Compound  Space group  Functional  Imaginary part of the dielectric constant due to interband transitions at 0.5 eV  Imaginary part of the dielectric constant due to interband transitions at 0.75 eV  Imaginary part of the dielectric constant due to interband transitions at 1 eV  Imaginary part of the dielectric constant due to interband transitions at 1.25 eV  Imaginary part of the dielectric constant due to interband transitions at 1.5 eV  Imaginary part of the dielectric constant due to interband transitions at 2 eV
Mg₈GaSn₂  C2/m, monoclinic  r²SCAN  65  32  32  39  41  31
YRh2Si4  Pnma  r²SCAN  34  26  19  16  16  17